Computed values

According to dielectric-dependent PBE0, amorphous Ti₂Y₂O₇ deposited on GaN (remark: a learned potential made the glass) has a calculated energy gap of the insulator of 5.222 eV.
At the dielectric-dependent PBE0 level, amorphous Mg₀.₆Si₀.₄O₁.₂N₀.₁₃ deposited on 4H-SiC (remark: a learned potential made the glass) shows a calculated energy gap of the insulator of 6.473 eV.